First-principles data

With r2SCAN meta-GGA, we obtain for AgCu2Cl4 [P-42m] a cell volume (Z = 1) of 163.7 Å³ and a volume per atom of 23.38 Å³.
With r2SCAN meta-GGA, we obtain for RhF3 (rhodium trifluoride) [Cmc21] a cell volume V of 424.3 Å³ and a number of formula units Z of 8.
With r2SCAN meta-GGA, we obtain for InN [F-43m] a cell volume V of 125.3 Å³ and a number of formula units Z of 4.
Calculations on rhombohedral bismuth ferrite with r2SCAN+U yield a cell volume V (hexagonal axes, Z = 6) of 375.9 Å³ and a volume per atom of 12.53 Å³.
With r2SCAN meta-GGA, we obtain for Zr15MoO6N18 [R3] a volume of the conventional unit cell (hexagonal axes, Z = 3) of 1555 Å³.
Calculations on BaAs2B2O7 [R32] with AM05 yield a cell volume (hexagonal axes, Z = 3) of 465.7 Å³.
Calculations on MgHg4STe4 [Imm2] with PBEsol+D3 yield a unit cell volume of 622.8 Å³ and a number of formula units Z of 2.
Calculations on HfMoGa [P4/nmm] with DFT (PBEsol) yield a cell volume V (Z = 2) of 102.2 Å³ and a volume per atom of 17.04 Å³.
With r2SCAN meta-GGA, we obtain for ZrPdCuIn [P42/mmc] a unit-cell volume of 137.6 Å³, a number of formula units Z of 2 and a volume per atom of 17.20 Å³.
With GFN1-xTB (tight binding), we obtain for Ag2ClBr [R-3m] a volume of the conventional unit cell (hexagonal axes, 12 atoms) of 280.6 Å³.
Calculations on Ca2RhPdH6 [Fm-3m] with r2SCAN meta-GGA yield a volume of the unit cell of 397.6 Å³ and a number of atoms in the cell of 40.
Calculations on HfW3C2N2 [R-3m] with DFT (PBEsol) yield a cell volume (hexagonal axes, Z = 3) of 253.6 Å³ and a volume per atom of 10.57 Å³.
Calculations on LiCeZnAs2 [P3m1] with r2SCAN+rVV10 yield a cell volume V of 107.0 Å³ and a number of atoms in the cell of 5.
Calculations on NaAlGe [P4/nmm] with r2SCAN meta-GGA yield a volume of the conventional unit cell of 125.9 Å³ and a number of atoms in the cell of 6.
Calculations on SrAl2Si2 [P-3m1] with PET-MAD-S 1.6 (machine-learned potential) yield a volume of the unit cell of 113.7 Å³, a number of formula units Z of 1 and a volume per atom of 22.73 Å³.
With HSE06+D3(BJ), we obtain for C12H24N2S2 [P-1] a cell volume (Z = 1) of 356.2 Å³.
Calculations on Re5Tc4Ge [Amm2] with r2SCAN meta-GGA yield a unit cell volume of 288.4 Å³ and a number of atoms in the cell of 20.
With r2SCAN+rVV10, we obtain for BaLaSn [I4/mmm] a unit-cell volume of 475.2 Å³ and a number of formula units Z of 4.
With DFT (PBE), we obtain for t-tellurium a unit cell volume of 105.2 Å³ and a number of atoms in the cell of 3.
Calculations on Cs2AgMnF6 [I4/mmm] with r2SCAN+U yield a conventional cell volume of 349.2 Å³ and a number of atoms in the cell of 20.
Calculations on BaSrCa2Zr2Ti2O12 [R3m] with rigid-ion Morse (force field) yield a unit cell volume (hexagonal axes, 60 atoms) of 786.9 Å³.
With PET-MAD-S 1.6 (machine-learned potential), we obtain for zeta-Fe2N-type ditungsten carbide a unit cell volume of 149.5 Å³, a number of formula units Z of 4 and a volume per atom of 12.46 Å³.
With DFT (PBE), we obtain for MnBi (manganese bismuth) [P63/mmc] a unit cell volume of 92.72 Å³ and a number of formula units Z of 2.
With PET-MAD-S 1.6+D3(BJ) (machine-learned potential), we obtain for In8Te3Se3S2 [P3m1] a conventional cell volume of 492.8 Å³ and a number of formula units Z of 1.